According to rVV10, C8H10BrNO in P-1 has a conventional cell volume (42 atoms) of 404.5 Å³ and a volume per atom of 9.631 Å³. At the r²SCAN level, hexagonal sodium antimonide in No. 194 shows a volume of the unit cell (Z = 2) of 233.2 Å³. According to r²SCAN, rhombohedral Ti3Bi2 in No. 166 has a conventional cell volume (hexagonal axes, Z = 6) of 647.1 Å³. At the r²SCAN+rVV10 level, rock-salt thorium monoarsenide shows a unit cell volume (8 atoms) of 215.4 Å³. According to r²SCAN, Mo2P3 in C2/m has a cell volume V (Z = 4) of 310.5 Å³ and a volume per atom of 15.52 Å³. According to r²SCAN, MgPb7Se4S4 in Cm has a cell volume V (32 atoms) of 866.8 Å³. According to r²SCAN, Si19Te8 in R3c has a cell volume (hexagonal axes) of 3520 Å³ and a number of atoms in the cell of 162. At the PBEsol level, cubic LiNbRuSi in No. 216 shows a unit cell volume (Z = 4) of 214.4 Å³.